First-principles data

r²SCAN, harmonic predicts that Cs$_4$ZnSnBi$_2$Te$_2$ (Pccm) has a min. optical phonon freq. at Γ (DFT-r2SCAN, neg. if imag.) of 8 cm-1, a highest Γ-point phonon frequency without LO-TO splitting (r2SCAN) of 170 cm-1, a min. cell-doubling phonon freq. (r2SCAN, imaginary as negative) of 5 cm-1, a wavenumber of the largest imaginary mode at the r²SCAN level (written as negative, 0 if absent) of 0 cm-1, a phonon cutoff frequency from r2SCAN of 171 cm-1 and a mean vibrational frequency from the r²SCAN functional of 72 cm-1. r²SCAN, harmonic predicts that CsSc2Zr2N5 (R-3m) has a min. optical phonon freq. at Γ (DFT-r2SCAN, neg. if imag.) of 50 cm-1, a highest Γ-point phonon frequency without LO-TO splitting (r2SCAN) of 631 cm-1, a min. cell-doubling phonon freq. (r2SCAN, imaginary as negative) of 30 cm-1, a wavenumber of the largest imaginary mode at the r²SCAN level (written as negative, 0 if absent) of 0 cm-1, a phonon cutoff frequency from r2SCAN of 653 cm-1 and a mean vibrational frequency from the r²SCAN functional of 337 cm-1.